Formula	Space group	Theory	Result
AgGeSiP3	P1, no. 1	HSE06	conventional cell volume (Z = 1) 120.7 Å³
BaPb3Ti2Nb2O12	I4mm, no. 107	MACE-MPA-0 (machine-learned potential)	conventional cell volume 548.1 Å³; number of atoms in the cell 40
KTaB2O6	Pmn21	r2SCAN	conventional cell volume 269.6 Å³; number of atoms in the cell 20; volume per atom 13.48 Å³
4H-ZnSe	-	Stillinger-Weber (force field)	conventional cell volume 182.2 Å³; number of atoms in the cell 8
CdSn3Se4	P4/mmm, no. 123	PBEsol	conventional cell volume 202.8 Å³; number of formula units Z 1; volume per atom 25.35 Å³
CaMg2N2	P-3m1, no. 164	PET-OMat-S (machine-learned potential)	conventional cell volume 67.11 Å³; number of atoms in the cell 5; volume per atom 13.42 Å³
Ti2TaC	C2/m	r2SCAN	conventional cell volume 469.1 Å³; number of formula units Z 8; volume per atom 14.66 Å³
Sc2Mg	C2/m	r2SCAN	conventional cell volume (Z = 4) 291.6 Å³
TaN	P63/mmc, no. 194	r2SCAN	conventional cell volume (Z = 2) 42.38 Å³; volume per atom 10.59 Å³
Li3PO4	I-42m, no. 121	r2SCAN	conventional cell volume 152.9 Å³; number of atoms in the cell 16
ordered In0.5Ga0.5S	R3m, no. 160	PBE+D3(BJ)	conventional cell volume (hexagonal axes, 12 atoms) 283.6 Å³; volume per atom 23.63 Å³
Ti3AlB	Pm-3m, no. 221	HSE06	conventional cell volume (5 atoms) 76.12 Å³
CuAuTa2Se5	P21/m, no. 11	r²SCAN+rVV10	conventional cell volume 763.6 Å³; number of atoms in the cell 36
Cs2AgSbI6	Fm-3m, no. 225	PBEsol	conventional cell volume 1653 Å³; number of atoms in the cell 40
Sr5Nb4O15	P-3c1, no. 165	HSE06+D3	conventional cell volume 617.8 Å³; number of formula units Z 2
HfTe2	P-3m1	LDA	conventional cell volume 82.09 Å³; number of formula units Z 1
TiMoN2	P-3m1, no. 164	PBE	conventional cell volume (Z = 1) 39.50 Å³; volume per atom 9.875 Å³
Ni2SiO4	Fd-3m, no. 227	rigid-ion Morse (force field)	conventional cell volume (56 atoms) 530.1 Å³; volume per atom 9.465 Å³
Na3Al(PO4)2	R3, no. 146	PBEsol	conventional cell volume (hexagonal axes, Z = 9) 1405 Å³
Mg2SnCdO4	I4mm, no. 107	PBEsol	conventional cell volume (Z = 2) 202.6 Å³
NiRh2Al3	P-3m1, no. 164	LDA	conventional cell volume (Z = 1) 75.23 Å³
LiGaS2	Cm, no. 8	PBEsol	conventional cell volume (8 atoms) 142.7 Å³
SrEuTl2	P4/mmm, no. 123	r2SCAN	conventional cell volume 129.2 Å³; number of formula units Z 1
In3As2Sb	I-4m2, no. 119	MACE-MPA-0 (machine-learned potential)	conventional cell volume 382.1 Å³; number of atoms in the cell 12